{"compound": "Y4ScTe5", "space_group": "I4/m", "method": "r²SCAN+rVV10", "Te 5p-band center vs. EF (occupied states) [eV]": -4.65}
{"compound": "Y2O2Se", "space_group": "P63/mmc", "method": "r2SCAN meta-GGA", "static dielectric constant": 13}
{"compound": "WInO4", "space_group": "Cmmm", "method": "PET-MAD-S 1.6 (machine-learned potential)", "lowest zone-center optical phonon frequency (negative if imaginary) [cm⁻¹]": 101.8}
{"compound": "GaAl2BSb4", "space_group": "P3m1", "method": "r2SCAN meta-GGA", "remark": "metallic, and in good metals electrons carry most of the heat; the lattice part leaves out scattering by electrons, so may be too high", "lowest zone-center optical phonon frequency (negative if imaginary) [cm⁻¹]": 41.41, "direction-averaged lattice contribution to the thermal conductivity at room temperature [W m-1 K-1]": 18.09, "κ_lat ⊥ c at room temperature [W m-1 K-1]": 19.94, "mean phonon thermal conductivity κph at room temperature, excluding phonon-isotope scattering [W m-1 K-1]": 18.60}